First-principles data

At the r2SCAN level, monoclinic TaCo₂B (P2₁/c, #14) shows a unit cell volume (Z = 4) of 168.3 Å³.

At the r²SCAN+rVV10 level, monoclinic Sb₂OSe₂ (C2/m, #12) shows a cell volume V of 478.2 Å³, a number of atoms in the cell of 20 and a volume per atom of 23.91 Å³.

According to PET-MAD-S 1.6 (machine-learned potential), cubic NbMo (Pm-3m, #221) has a unit cell volume of 33.71 Å³, a number of formula units Z of 1 and a volume per atom of 16.85 Å³.

At the r2SCAN level, tetragonal ZrTiO₄ (I-4m2, #119) shows a volume of the unit cell of 154.3 Å³ and a number of atoms in the cell of 12.

At the PBEsol level, orthorhombic Sc₄SiPS₂ (Fmmm, #69) shows a volume of the unit cell (32 atoms) of 576.0 Å³.

At the r2SCAN level, CuAu-ordered Ga₂AsSb shows a unit cell volume of 102.9 Å³ and a number of atoms in the cell of 4.

At the PBEsol level, rhombohedral CuBi₂PbO₆ (R3, #146) shows a unit cell volume (hexagonal axes, 60 atoms) of 831.2 Å³ and a volume per atom of 13.85 Å³.

At the r2SCAN level, Ti3Mo2Si3B (P63/mcm) shows a cell volume (18 atoms) of 245.5 Å³ and a volume per atom of 13.64 Å³.

At the rSCAN level, beta-HgS shows a unit-cell volume (8 atoms) of 210.1 Å³.

According to LDA, beta-cristobalite SiO2 (I-42d) has a cell volume V (12 atoms) of 176.1 Å³.

At the r²SCAN+rVV10 level, triclinic C₁₃H₁₂N₂O₃ (P-1, #2) shows a unit cell volume of 534.6 Å³ and a number of formula units Z of 2.

At the r2SCAN level, trigonal TaCrGaC (P-3m1, #164) shows a unit cell volume of 100.8 Å³ and a number of formula units Z of 2.